Te4O9 (R-3), Se-for-O substitution (site 2 of 3), 1-in-18 replacement | r2SCAN+D3(BJ) | calculated maximum bandgap in the neighbourhood of the Fermi energy 2.058 eV | calculated energy gap between occupied and unoccupied states 2.058 eV
CoNi3Pt (P21/m) | r2SCAN | enthalpy of formation -0.01 eV/atom
ε-Cu3Sn (Pmmn), -3.6% biaxial (010) strain at constant perpendicular cell length | r2SCAN | electronic DOS in a window of about ±0.2 eV centered on the Fermi energy 0.234 states/eV per atom | ΔE vs. the undeformed cell 35.95 meV atom⁻¹ | ⟨σ∥⟩ (tension positive) -12.63 GPa
P3221 SiO2(10-10) on Pcca BiGaO3(010) | r2SCAN+rVV10 | minimum atom–atom distance between film and substrate 1.61 Å
C6H14N4O6Zn (P-1) | r2SCAN+rVV10 | EFG Vzz (Zn) 3.98 ×10²¹ V/m² | EFG asymmetry parameter η at the Zn site 1 | Zn quadrupolar coupling constant CQ (absolute value) 11.7 MHz | maximum zinc nuclear quadrupole resonance (NQR) frequency 3.11 MHz
Ba2RhPd (R3m), +1.5% strain applied along the [1-100] axis | r2SCAN | wavenumber of the lowest-lying optical phonon at the Brillouin zone centre (negative if imaginary) 47.56 cm⁻¹
K3Fe2Se4 (Pnma) | r2SCAN+rVV10 | elastic constant C11 41.4 GPa | elastic constant C12 14.9 GPa | elastic constant C13 17.1 GPa | elastic constant C22 46.4 GPa | elastic constant C23 14.9 GPa | elastic constant C33 40.9 GPa
Hf4Co7Ge6 (Im-3m), Ir-for-Co substitution (6-fold site), 1-in-14 replacement | HSE06 | electronic DOS in a window of about ±0.4 eV centered on the Fermi energy 0.350 states/eV per atom
C20H18CdN2O10 (P-1) | r2SCAN+rVV10 shifted to the HSE06 gap | direct absorption onset at α = 1 μm⁻¹ 3.62 eV | calculated absorption onset energy minus bandgap 0.54 eV | direct absorption onset at α = 10 μm⁻¹ 4.57 eV | α_dir(589 nm) 0.00 per μm | ideal PCE at 0.5 μm absorber thickness (direct transitions only) 1.3 %
Ti5Nb2Pd (I4/mmm) | r2SCAN | EFG Vzz (Nb) 7.74 ×10²¹ V/m² | EFG asymmetry parameter η at the Nb site 0.07 | Nb quadrupolar coupling constant CQ (absolute value) 59.9 MHz | maximum niobium nuclear quadrupole resonance (NQR) frequency 9.98 MHz | EFG Vzz (Pd) 0.87 ×10²¹ V/m² | EFG asymmetry parameter η at the Pd site 0.00
Pd7SnGe2 (I4/mmm) | r2SCAN | unscreened intraband plasma energy 5.17 eV | lowest principal unscreened plasma frequency 5.00 eV | −ε1/ε2 at 633 nm 0.26 | absorptance averaged over the solar spectrum in the opaque limit 38 % | T_lum (film thickness 10 nm) 25 % | hyperbolic bandwidth 0.00 eV
CoS2 (P6_3/mmc), double counting: fixed, kelvin: 600 | r2SCAN+DMFT at 600 K with a fixed double counting | magnetic-ion share of the DMFT DOS at the gap edge where that share is smaller (0 if gapless or if a wide band sets the gap) 0.00 %
Cu6InGe (Pmm2) | r2SCAN | shear modulus G 45.7 GPa | elastic modulus (E) 123 GPa | negative ratio of transverse to axial strain 0.35 | ρ_calc 9.01 g/cm^3 | hydrostatic bulk modulus 134 GPa | universal anisotropic index 0.23
NiGa5 (I4/mcm) | r2SCAN | L* (CIELAB colour) 88 | CIE a* 0.00 | b* value 1 | colour coordinate C* (CIELAB) 1
Mg2TeS (I-42d) | HSE06 | calculated min. direct gap 3.40 eV | calculated band-gap energy (incl. SOC) 3.27 eV | calculated min. direct gap (incl. SOC) 3.27 eV
HgCd4Te5 (I-4) | r2SCAN | magnetization M 0.00 μB per atom
PdSeO4 (C2/c) | r2SCAN+SOC (remark: The undoped crystal's own electrons and holes change the coefficient by 10 μV/K or more up to 10¹⁸ per cm³ at 900 K, and the second set's often at heavier doping and lower temperature too. Those values hang on the gap, and on giving electrons and holes the same relaxation time. r2SCAN usually makes a gap too narrow. HSE06 gives these bands a gap of 3.26 eV; The holes are so heavy that they may hop rather than move in bands, which the calculation assumes) | Seebeck coefficient α at 900 K without doping -263 μV/K
CaFe2O4-type SrSc2O4, Sr antisite on the Sc site, Wyckoff 4c, x = 0.07, y = 0.25, z = 0.39, in the chemical potential limit that most favors the defect | r2SCAN with HSE06 band edges (remark: further charges may be stable) | formation energy for EF in the middle of the band gap 0.44 eV
Cs2Cu2ThTe4 (C2/m) | r2SCAN+rVV10 shifted to the HSE06 gap | calculated absorption onset energy minus bandgap 0.54 eV | direct absorption onset at α = 10 μm⁻¹ 2.58 eV | α_dir(589 nm) 1.6 per μm | ideal PCE at 0.5 μm absorber thickness (direct transitions only) 18.0 %
Sc2HfIr3Ge3 (Amm2) | r2SCAN | L* (CIELAB colour) 73 | CIE a* 5 | b* value 2 | colour coordinate C* (CIELAB) 6
MgNiCu2 (P4/mmm) | r2SCAN | R at λ = 450 nm 60 % | R at λ = 550 nm 63 % | R at λ = 633 nm 61 % | R at λ = 650 nm 62 %
Ti(NO3)4 (P2_1/c) | HSE06+D3 | calculated energy band gap 4.78 eV
NbWSi2C4 (P3m1) | PBEsol | electronic DOS in a window of about ±0.2 eV centered on the Fermi energy 0.354 states/eV per atom
VCr2Ni9 (P4/mmm) | r2SCAN | minimum Ni–Ni interatomic distance 2.46 Å | shortest V–Ni distance 2.46 Å | shortest Cr–Ni distance 2.48 Å